First-principles data

HSE12s gives CaScMg4Cu4 (P-1) a calculated energy gap of 0.00 eV.